Computed values

At the r2SCAN+SOC level, orthorhombic RbCeMnO4 (space group Imma, No. 74) shows a mL(Ce) with spins along the a direction of -0.018 Bohr magnetons, a m_orb(Ce) for M ∥ b of -0.030 Bohr magnetons and a m_orb(Mn) for M ∥ b of -0.021 Bohr magnetons.
According to r2SCAN+rVV10, monoclinic Ba2CuAs2 (space group C2/m, No. 12) has an elastic modulus c11 of 86.9 GPa, an elastic modulus c12 of 24.6 GPa, an elastic modulus c13 of 34.2 GPa, an elastic modulus c22 of 104 GPa, an elastic modulus c23 of 26.2 GPa and an elastic modulus c33 of 87.7 GPa.
At the HSEsol level, a substitutional cadmium impurity at the indium site (next to 1 Al, 5 In and 8 Pd) in tetragonal ordered PdIn0.75Al0.25 (space group P4/mmm, No. 123) (site fraction 1/12) shows a mean density of states in a window of roughly ±0.4 eV centred on EF of 0.237 states/eV per atom.
At the r²SCAN level, tetragonal CaIr4Zn8 (space group I4/mmm, No. 139) shows a Ca-site Vzz of 2.44 ×10²¹ V/m², an asymmetry parameter of the electric field gradient at Ca of 0.00, a magnitude of the Ca quadrupole coupling constant of 2.40 MHz and a highest nuclear quadrupole resonance frequency of calcium of 0.515 MHz.
At the r2SCAN+U and HSE06 level, Sr2FeScO5 (space group Cmc21) shows a high-frequency dielectric constant of 3.96, an ionic dielectric constant of 13.3, a RI of 1.99, a Δn of 0.085, a sub-bandgap reflectance of 0.110 and an optical polarizability of 14.3 Å³ per formula unit.
According to PBEsol+D3, IBr (space group P21/c) (at 4 GPa) has a calculated smallest valence-to-conduction band gap at the same k-point of 0.972 eV.
According to r²SCAN, cubic K2NaMgF6 (space group Fm-3m, No. 225) has a F-2p N(EF) per eV per F atom of 1.34.
At the rev-vdW-DF2 level, rhombohedral Te2Se (space group R3m, No. 160) (pressure: 0.5 GPa) shows an average volume per atom of 30.1 Å³ per atom.
At the r²SCAN level, orthorhombic Y2IrPtGa4 (space group Amm2, No. 38) (remark: metallic, and in good metals electrons carry most of the heat) shows a bulk-to-shear modulus ratio of 2.26, a vl of 4.31 km/s, a speed of sound (transverse waves) of 2.27 km/s, a mean acoustic wave velocity of 2.54 km/s, a Debye temp. of 287 K and a minimum lattice contribution to the thermal conductivity of 0.71 W m-1 K-1.
At the r²SCAN level, tetragonal AgIn2AsTe2 (space group I-4m2, No. 119) shows a lowest zone-centre optic mode frequency (negative when imaginary) of 29.47 cm-1.
According to MACE-MPA-0 (machine-learned potential), B19 MoPt has an E_f of -0.33 eV/atom.
At the r2SCAN+rVV10 level, Ag2AsSe5 (space group P1) shows a per-atom electron population of the occupied Ag(4d) states of 9.8, a centroid of the occupied Ag 4d PDOS (EF = 0) of -4.00 eV, a per-atom electron population of the occupied As(4s) states of 1.8, a centroid of the occupied As 4s PDOS (EF = 0) of -10.89 eV, a per-atom electron population of the occupied As(4p) states of 2.9 and a per-atom electron population of the occupied Se(4p) states of 4.3.
According to TM, hexagonal TaTiGe (space group P-62m, No. 189) (remark: doubtful: the average over energy may be far from the value at the Fermi level itself, and can even change the other way) has a mean density of states in a window of roughly ±0.2 eV centred on EF of 0.740 states/eV per atom.
According to r²SCAN, rhombohedral Y2MnRh3 (space group R-3m, No. 166) has an average partial charge on yttrium by Bader partitioning of 1.60 e, an average partial charge on manganese by Bader partitioning of 0.38 e and an average partial charge on rhodium by Bader partitioning of -1.19 e.
At the r²SCAN level, hexagonal Ta3S4 (space group P6_3/m, No. 176) shows an imaginary dielectric function ε2 (interband only) at 0.5 eV of 17, an imaginary dielectric function ε2 (interband only) at 0.75 eV of 6.5, an imaginary dielectric function ε2 (interband only) at 1 eV of 3.5, an imaginary dielectric function ε2 (interband only) at 1.25 eV of 5.9, an imaginary dielectric function ε2 (interband only) at 1.5 eV of 17 and an imaginary dielectric function ε2 (interband only) at 2 eV of 11.
At the PBEsol level, tetragonal La3Ru2Zn2P (space group I4/mmm, No. 139) shows an E_f of -0.47 eV/atom.
At the r²SCAN level, triclinic AuGe12Si16P3 (space group P1, No. 1) shows a hole mass 14° off the c-axis of 0.29 m₀, an effective mass of holes at an angle of 25° to [11−1] of 0.52 m₀ and an effective mass of holes at an angle of 5° to [1−10] of 1.0 m₀.
According to r2SCAN+rVV10, monoclinic Rb3ErTm2Te6 (space group C2/m, No. 12) has an average volume per atom of 35.9 Å³ per atom.
At the r2SCAN+rVV10 level, amorphous Si87Ca13 oxynitride with 66% N (remark: a learned potential made the glass) shows a harmonic cV at 100 K of 0.204 J g⁻¹ K⁻¹, a harmonic cV at 150 K of 0.354 J g⁻¹ K⁻¹, a harmonic cV at 200 K of 0.487 J g⁻¹ K⁻¹, a harmonic cV at 250 K of 0.602 J g⁻¹ K⁻¹, a harmonic cV at 300 K of 0.698 J g⁻¹ K⁻¹ and a harmonic cV at 400 K of 0.842 J g⁻¹ K⁻¹.
At the HISS level, orthorhombic TiNbFe (space group Imma, No. 74) shows an average volume per atom of 15.1 Å³ per atom.
At the r²SCAN level, Rb2K3TlF6 (space group C2/m) shows a Bader volume averaged over Rb sites of 25.4 Å3, a Bader volume averaged over K sites of 19.7 Å3, a Bader volume averaged over Tl sites of 29.3 Å3 and a Bader volume averaged over F sites of 17.6 Å3.
At the LDA level, Ni5Sn (space group Cmmm) (+3% biaxial strain in the (001) plane, other dimensions held) shows a mean density of states in a window of roughly ±0.2 eV centred on EF of 1.619 states/eV per atom.
At the r²SCAN level, hexagonal YFeNi4 (space group P-6m2, No. 187) shows a net magnetization of 0.74 μB/atom. As measured, YFeNi4 (P6/mmm) has a saturation moment per atom of 0.597 μB.
At the r²SCAN level, tetragonal MgV2Ru3 (space group P4/mmm, No. 123) shows a Mg-site Vzz of 0.11 ×10²¹ V/m², an asymmetry parameter of the electric field gradient at Mg of 0.00, a magnitude of the Mg quadrupole coupling constant of 0.528 MHz, a highest nuclear quadrupole resonance frequency of magnesium of 0.158 MHz, a V-site Vzz of 1.59 ×10²¹ V/m² and an asymmetry parameter of the electric field gradient at V of 0.00.
At the r²SCAN level, CuMgP4O12 (space group C2/c) (at 600 K) shows a wavenumber below which modes carry 50% of the heat in a polycrystal with 100 nm grains of 63 cm-1 and a wavenumber below which modes carry 90% of the heat in a polycrystal with 100 nm grains of 493 cm-1.
At the r²SCAN level, LaYTeO6 (space group P212121) shows a net magnetization of 0.00 μB/atom.
According to r2SCAN with HSE06 band edges, Mg on Al's site in Ga3AlO6 (space group R-3) has an ε(0/-1) − Ev of 1.13 eV and an Ec − ε(0/-1) of 4.14 eV.
According to r2SCAN+U, BiMn7O12 (space group Cm) has a Bi-site Vzz of -19.5 ×10²¹ V/m², an asymmetry parameter of the electric field gradient at Bi of 0.08, a magnitude of the Bi quadrupole coupling constant of 199 MHz and a highest nuclear quadrupole resonance frequency of bismuth of 33.1 MHz.
At the r2SCAN+rVV10 level, cubic Mg2Sn(111) on rock-salt TbN(100) shows a work of separation W_sep of 0.913 J/m2, a minimum atom–atom distance between film and substrate of 2.12 Å and an interface dipole of 0.708 eV.
According to r²SCAN, rhombohedral CsZn2(BO3)Cl2 (space group R32, No. 155) (at a temperature of 300 K) has a cubic-to-harmonic force ratio in percent at classical thermal displacements of 18.
At the r²SCAN level, tetragonal NbPd9Ga2 (space group P4/mmm, No. 123) shows a reflectance at 450 nm of 60 %, a reflectance at 550 nm of 65 %, a reflectance at 633 nm of 65 % and a reflectance at 650 nm of 65 %.
According to r²SCAN, Ta3B2 (space group P4/mbm) has a vibrational free energy at 50 K of 59 meV atom⁻¹, a vibrational free energy at 100 K of 57 meV atom⁻¹, a vibrational free energy at 200 K of 47 meV atom⁻¹, a vibrational free energy at 298 K of 28 meV atom⁻¹, a vibrational free energy at 600 K of -66 meV atom⁻¹ and a vibrational free energy at 1000 K of -247 meV atom⁻¹.